{"compound": "SrAg₅(101̄0) (P6/mmm)/tin monosulfide (100) (Pnma)", "method": "r2SCAN+rVV10 with HSE06 band edges", "remark": "this method failed a lab check: a barrier's change between two metals on one substrate", "p-type barrier height [eV]": 1.07}
{"compound": "amorphous Zr0.9Si0.1O2 on 4H-SiC", "method": "r2SCAN with hybrid band edges", "remark": "a learned potential made the glass", "valence band offset (barrier for holes from 4H-SiC into Zr₀.₉Si₀.₁O₂) [eV]": 2.33}